Calculated properties

Compound, Functional, Unit cell volume (hexagonal axes) [Å³], Number of formula units Z
delafossite LuAgO2, DFT-PBEsol, 184.9, 3